Calculated properties

NaGdSe2 (space group R-3m) / HSE06 / electronic contribution to the dielectric constant 5.40 / refr. index 2.32 / birefringence 0.274 / electronic zero-frequency reflectivity R(0) 0.159 / electronic polarisability 14.6 Å³ per formula unit
Pt5PdAg2 (space group C2/m), neutral Pt vacancy (next to 4 Pd and 8 Pt), 32-atom cell, from the pure elements / r2SCAN / E<sub>form</sub> 0.92 eV